Calculated properties

Formula	Symmetry	Theory	Volume of the conventional unit cell [Å³]	Number of formula units Z
Hf2Ti5IrSi8	Pm	PET-OMat-S (machine-learned potential)	245.3	1
Cr₅Al₂Si	I4/mcm, no. 140	r2SCAN	448.0	4